Formula	Method	Remark	Density [g/cm³]	Young's modulus [GPa]	Mean coordination of the cations	Mean bond length [Å]	Formation energy [eV/atom]
SiO2-SrO-CaO glass (molar ratio 59:23:18)	r2SCAN+rVV10	a learned potential made the glass	3.091	65.199	5.026	2.100	-3.165